Simulation summary

| Formula | Space group | Functional | Remark | Result |
|---|---|---|---|---|
| LuNiPb | P63mc | r²SCAN | - | cell volume V 123.4 Å³; number of atoms in the cell 6; volume per atom 20.56 Å³ |
| CsTaF6 | R-3 | HSE | - | cell volume V (hexagonal axes, 24 atoms) 484.1 Å³ |
| Mn3Ta2Ti3 | No. 71 | r²SCAN | - | cell volume V 247.5 Å³; number of atoms in the cell 16; volume per atom 15.47 Å³ |
| half-Heusler PtTiSb | - | r2SCAN+rVV10 | - | cell volume V (Z = 4) 240.0 Å³ |
| Nb2SC MAX phase | No. 194 | PET-MAD-S 1.6 (machine-learned potential) | - | cell volume V (8 atoms) 111.8 Å³ |
| TaWNb2Si4P4 | I4mm | GGA-PBEsol | - | cell volume V 350.7 Å³; number of atoms in the cell 24 |
| GaIrMo4Nb2 | No. 6 | r²SCAN | - | cell volume V 126.6 Å³; number of atoms in the cell 8 |
| Ca5Pt2 | C2/c | r²SCAN | - | cell volume V 810.3 Å³; number of atoms in the cell 28; volume per atom 28.94 Å³ |
| Ti2CoAl3 | R-3m | DFT-LDA | - | cell volume V (hexagonal axes, Z = 3) 253.3 Å³; volume per atom 14.07 Å³ |
| Sn3SeTe2 | No. 164 | r²SCAN | - | cell volume V 183.3 Å³; number of atoms in the cell 6 |
| Cr2HF | No. 115 | MACE-MPA-0 (machine-learned potential) | not the ground state; doubtful: it relaxed to a cell whose proportions differ from the given one's by over 8% | cell volume V 70.74 Å³; number of formula units Z 1; volume per atom 17.68 Å³ |
| AuVTi2 | No. 123 | PET-OMat-S (machine-learned potential) | - | cell volume V 64.15 Å³; number of formula units Z 1; volume per atom 16.04 Å³ |